crystal; symmetry; method; result
CuInTeS; P1; PET-OMat-S+D3(BJ) (machine-learned potential); "cell volume V 399.6 Å³; number of atoms in the cell 16"
CuAlCl4; I-4; HSE06 hybrid DFT; "unit cell volume 327.3 Å³; number of formula units Z 2"